{"compound": "amorphous SiAlOx (Si:Al = 68:32)", "method": "r2SCAN+rVV10", "remark": "a learned potential made the glass", "mass density (ρ) [g/cc]": 2.326, "Young modulus [GPa]": 75.337, "cation coordination number (mean)": 4.028, "average bond length [Å]": 1.665, "energy of formation from the elements [eV per atom]": -2.993}
{"compound": "ordered ZnTe₀.₅Se₀.₅", "space_group": "P3m1, #156", "system": "Te vacancy (V_{Te}), in the growth limit that most favours this defect", "method": "r2SCAN+rVV10 with HSE06 band edges", "remark": "further charges may be stable", "midgap formation energy [eV]": 1.68}
{"compound": "PdPtAl", "space_group": "P63/mmc", "method": "DFT (r2SCAN)", "size of the Al NMR quadrupolar coupling CQ [MHz]": 9.42, "max. NQR freq. (Al) [MHz]": 2.83}
{"compound": "ordered Cd₀.₇₅Zn₀.₂₅S", "space_group": "I-42m, #121", "method": "DD-RSH-CAM with spin-orbit coupling", "calculated Eg^dir − Eg (DD-RSH-CAM) [eV]": 0.00}
{"compound": "Fe2Ga3Al5", "space_group": "Pmmn", "method": "DFT (r2SCAN)", "cell volume per atom [Å^3/atom]": 14.6}
{"compound": "potassium strontium niobium oxide (KSrNb₂O₆)", "space_group": "Cmmm, #65", "system": "substitutional B impurity at the O site (B_{O}) (site 2 of 2), 1-in-18 replacement", "method": "SevenNet-0 (machine-learned potential)", "ΔE_sub [eV]": 6.55}
{"compound": "lanthanum yttrium copper sulfide (La₂YCuS₅)", "space_group": "Pnma, #62", "method": "DFT (r2SCAN)", "me* [m0]": 0.73}
{"compound": "rubidium silver strontium chloride (Rb₂Ag₂SrCl₆)", "space_group": "C2/m, #12", "method": "r2SCAN+rVV10", "cell volume per atom [Å^3/atom]": 30.5}
{"compound": "strontium tin selenide (SrSnSe₂)", "space_group": "P4/mmm, #123", "method": "vdW-DF", "calculated electronic band gap [eV]": 0.51}
{"compound": "V-Co-Ni compound VCo₂Ni", "space_group": "R-3m, #166", "method": "DFT (r2SCAN)", "net magnetic moment μ [μB per atom]": 0.28}
{"compound": "hexagonal TlInS₂(0001) on hexagonal MoSe₂(0001)", "method": "r2SCAN+rVV10 with HSE06 band edges", "valence band lineup (TlInS₂ measured from MoSe₂) [eV]": 0.973, "conduction band lineup (TlInS₂ measured from MoSe₂) [eV]": 0.355}
{"compound": "hexagonal YInO₃", "space_group": "P6₃cm, #185", "system": "temperature: 300", "method": "hybrid DFT (HSE06)", "phonon thermal conductivity in the direction of highest conductivity at 300 K from HSE06 Boltzmann transport calculations [W/m·K]": 12.17, "HSE06-BTE average κ_lat at 300 K with no isotope scattering [W/m·K]": 11.54, "HSE06-BTE ratio of four-phonon to total scattering for heat-conducting modes at T = 300 K [%]": 3.2, "cutoff MFP giving half of the total lattice thermal conductivity at 300 K by the BTE with the HSE06 hybrid functional [nm]": 87.5, "lattice thermal conductivity κa at 300 K (Boltzmann transport, HSE06 hybrid functional) [W/m·K]": 11.21, "phononic thermal conductivity κph parallel to the crystallographic b axis at 300 K from the BTE at the HSE06 level [W/m·K]": 11.21}
{"compound": "Fe13Si3", "space_group": "Pm-3m", "method": "DFT (r2SCAN)", "ωp [eV]": 4.41, "rms Fermi velocity ⟨v_F²⟩^(1/2) [×10⁵ m/s]": 3.51, "resistivity–mean free path product (ρλ) [×10⁻¹⁶ Ω m²]": 11.9, "current spin polarisation P [%]": 73}
{"compound": "Ni-Cu-Al compound Ni₂CuAl₄", "space_group": "R3m, #160", "system": "(11-20) surface plane, film thickness 5.5 Å", "method": "hybrid DFT (HSE06)", "calculated electronic band gap [eV]": 0.00}
{"compound": "copper vanadium oxide (CuVO₂)", "space_group": "C2/m, #12", "system": "(100) surface plane, on: cation", "method": "r2SCAN+U", "adsorption energy E_ads of CO on a surface metal or metalloid cation [eV]": -0.69, "adsorption energy E_ads of H₂O on a surface metal or metalloid cation [eV]": -0.79, "relative energy of adsorption ΔEad(CO) − ΔEad(H₂O) at a surface metal or metalloid ion [eV]": 0.09}
{"compound": "C₈H₈ClCuN₂", "space_group": "P-1, #2", "method": "r2SCAN+rVV10", "N 2p PDOS per atom integrated over occupied states": 3.7, "N 2p-band center vs. VBM (occupied states) [eV]": -6.47, "H 1s PDOS per atom integrated over occupied states": 0.6, "H 1s-band center vs. VBM (occupied states) [eV]": -6.51, "Cu 3d PDOS per atom integrated over occupied states": 9.7, "Cu 3d-band center vs. VBM (occupied states) [eV]": -0.75}
{"compound": "Cd3ZnTe4", "space_group": "P-43m", "system": "Li on Zn's site, in the growth that favours it most", "method": "r2SCAN+rVV10 with HSE06 band edges", "charge-state +1 formation energy (EF at the VB maximum) [eV]": 1.45, "charge-state 0 formation energy (EF at the VB maximum) [eV]": 0.85, "charge-state -1 formation energy (EF at the VB maximum) [eV]": 0.93}
{"compound": "Y-Co-In compound Y₆CoIn₂", "space_group": "Imm2, #44", "method": "DFT (r2SCAN)", "net magnetic moment μ [μB per atom]": 0.22}
{"compound": "okayamalite (Ca₂SiB₂O₇)", "system": "electron carriers", "method": "HSE06 + spin-orbit coupling", "maximum PF/τ at 300 K [×10¹⁰ W/(m K² s)]": 3.1, "maximum PF/τ at 600 K [×10¹⁰ W/(m K² s)]": 8.4, "maximum PF/τ at 900 K [×10¹⁰ W/(m K² s)]": 14}
{"compound": "SiAsPo₃", "space_group": "R-3, #148", "method": "r2SCAN+rVV10", "CIELAB lightness L*": 81, "CIELAB a* (+ red, − green)": 1, "CIE b*": -3, "C* value in CIELAB color space": 3}
{"compound": "Sc-Ta compound ScTa₅", "space_group": "P-62m, #189", "method": "DFT-PBEsol", "cell volume per atom [Å^3/atom]": 18.6}
{"compound": "NiAsP", "space_group": "P2₁3, #198", "method": "DFT (r2SCAN)", "ωp [eV]": 1.55, "rms Fermi velocity ⟨v_F²⟩^(1/2) [×10⁵ m/s]": 3.11, "resistivity–mean free path product (ρλ) [×10⁻¹⁶ Ω m²]": 67.8}
{"compound": "alpha-quartz-type GaAsO₄", "method": "GW (G0W0@r2SCAN)", "calculated electronic band gap [eV]": 6.64}
{"compound": "Sr₂La₂MgTi₃O₁₂", "space_group": "P1, #1", "method": "r2SCAN shifted to the HSE06 gap", "refractive index in the long-wavelength limit": 2.17, "ε∞": 4.69, "index of refraction at 589 nm": 2.23, "optical birefringence (λ → ∞)": 0.024, "birefringence at 589 nm": 0.025, "Vd": 24}
{"compound": "ordered Ba₀.₅Sr₀.₅Ga₂O₄", "space_group": "Imm2, #44", "method": "r2SCAN shifted to the HSE06 gap", "refractive index in the long-wavelength limit": 1.76, "ε∞": 3.10, "index of refraction at 589 nm": 1.79, "optical birefringence (λ → ∞)": 0.029, "birefringence at 589 nm": 0.031, "Vd": 43}
{"compound": "Fd-3m Pd13Te3(110) on P-4m2 CdZnTe2(100) [zincblende (110)]", "method": "r2SCAN+rVV10 with HSE06 band edges", "remark": "this method failed a lab check: a barrier's change between two metals on one substrate", "ΦBn [eV]": 0.509, "ΦBp [eV]": 1.02}
{"compound": "MgBrAt", "space_group": "C2/m, #12", "system": "nanosheet, 1L", "method": "DFT-PBEsol", "conduction band minimum below the vacuum level [eV]": 2.78}
{"compound": "Ni-Rh-Zn compound NiRh₄Zn₅", "space_group": "P4/mmm, #123", "method": "DFT (r2SCAN)", "shear elastic modulus [GPa]": 81.8, "Young modulus [GPa]": 215, "transverse contraction ratio": 0.31, "calculated density [g/cc]": 10.2, "modulus of hydrostatic compression [GPa]": 191, "A^U": 0.83}
{"compound": "potassium hafnium fluoride (K₂HfF₆)", "space_group": "C2/c, #15", "method": "r2SCAN+rVV10", "bulk elastic modulus [GPa]": 53}
{"compound": "magnesium iridium aluminum silicide (Mg₄Ir₂AlSi)", "space_group": "P-6m2, #187", "method": "DFT (r2SCAN)", "formation energy from the elements [eV per atom]": -0.59}
{"compound": "Nb6Mn5Ru", "space_group": "Immm", "system": "99Ru Mössbauer spectrum", "method": "DFT (r2SCAN)", "Ru isomer shift relative to Ru metal [mm/s]": 0.19, "Mössbauer quadrupole coupling of ruthenium [mm/s]": 0.07, "principal component of the electric field gradient at the ruthenium site [×10²¹ V/m²]": 0.95, "EFG asymmetry parameter η at the Ru site": 0.86}
{"compound": "lead mercury chromium oxide (Pb₂HgCrO₆)", "space_group": "P-1, #2", "method": "r2SCAN+rVV10", "energy above the convex hull [meV per atom]": 0.0, "cohesive energy [eV per atom]": 4.23, "calculated density [g/cc]": 7.75, "formation energy with SOC [eV per atom]": -1.395}